| Compound | Symmetry | Theory | Remark | Result |
|---|---|---|---|---|
| HfNi<sub>4</sub>Be<sub>2</sub>Si<sub>2</sub> | P4/mmm, #123 | r²SCAN | - | unit cell volume 101.2 Å³; number of atoms in the cell 9; volume per atom 11.25 Å³ |
| Ta4RhNi | I422 | optB86b-vdW | - | unit-cell volume (12 atoms) 194.5 Å³ |
| HfFeIr2 | P4/mmm | MACE-MPA-0 (machine-learned potential) | - | volume of the conventional unit cell (4 atoms) 60.78 Å³; volume per atom 15.20 Å³ |
| TaNb2W4Al | P4/mmm | r²SCAN | - | unit cell volume (Z = 1) 132.8 Å³ |
| Y<sub>3</sub>NiHfN<sub>5</sub> | P-1, #2 | r²SCAN | - | cell volume V 508.8 Å³; number of formula units Z 4 |
| MgMnZn<sub>2</sub> | Fm-3m, #225 | r²SCAN | - | conventional cell volume 246.2 Å³; number of atoms in the cell 16 |
| ordered Hf<sub>0.875</sub>Zr<sub>0.125</sub>O<sub>2</sub> | I-4m2, #119 | r²SCAN | - | unit-cell volume (48 atoms) 533.8 Å³ |
| Sc<sub>2</sub>YN<sub>3</sub> | I4/mmm, #139 | GGA-PBE | - | conventional cell volume (Z = 2) 152.6 Å³; volume per atom 12.71 Å³ |
| TiTaW<sub>4</sub> | F-43m, #216 | SevenNet-0 (machine-learned potential) | - | unit cell volume (24 atoms) 418.0 Å³ |
| barium hafnium sulfide | P3m1, #156 | GGA-PBE | - | unit-cell volume 128.4 Å³; number of formula units Z 1; volume per atom 25.68 Å³ |
| caesium cyanide | Pmmn, #59 | GGA-PBEsol | - | unit-cell volume 181.4 Å³; number of atoms in the cell 6 |
| CsKAuCl | R3m, #160 | SCAN+rVV10 | - | unit-cell volume (hexagonal axes) 452.9 Å³; number of atoms in the cell 12 |
| HfScZr<sub>6</sub>Sb<sub>4</sub>P<sub>4</sub> | Cm, #8 | PET-OMAD-S (machine-learned potential) | - | cell volume (Z = 2) 657.5 Å³; volume per atom 20.55 Å³ |
| L10 NiCu | - | PET-MAD-S 1.6 (machine-learned potential) | - | volume of the unit cell 21.68 Å³; number of formula units Z 1; volume per atom 10.84 Å³ |
| NaCu<sub>2</sub>Te<sub>2</sub> | P-3m1, #164 | optB86b-vdW | - | conventional cell volume 117.2 Å³; number of atoms in the cell 5 |
| SnTiO<sub>2</sub>Se | Pmm2, #25 | optB88-vdW | doubtful: it relaxed to a cell whose proportions differ from the given one's by over 8% | unit cell volume 92.11 Å³; number of formula units Z 1 |
| LuAuAg | I4mm | GGA-PBEsol | - | unit-cell volume (Z = 2) 116.1 Å³ |
| SrCa<sub>2</sub>Bi<sub>2</sub> | P-3m1, #164 | r²SCAN | - | unit cell volume 191.1 Å³; number of formula units Z 1 |
| Ca3MgCuAg | I4/mmm | LDA | - | unit cell volume (24 atoms) 584.3 Å³ |
| BaSbAs | Amm2, #38 | HSE | - | conventional cell volume (12 atoms) 391.3 Å³; volume per atom 32.61 Å³ |
| K<sub>2</sub>MgC<sub>2</sub>O<sub>6</sub> | R-3m, #166 | r²SCAN | - | volume of the conventional unit cell (hexagonal axes, Z = 3) 394.3 Å³ |
| TaSbO<sub>5</sub> | I4mm, #107 | MACE-MPA-0 (machine-learned potential) | - | cell volume (Z = 2) 265.6 Å³ |
| Pd2AgCu3 | P4/mmm | PET-OMat-S (machine-learned potential) | - | cell volume V 83.87 Å³; number of atoms in the cell 6; volume per atom 13.98 Å³ |
| Ti<sub>2</sub>PdNiSi<sub>2</sub> | P2<sub>1</sub>/m, #11 | PET-OMat-S (machine-learned potential) | - | conventional cell volume 168.8 Å³; number of atoms in the cell 12 |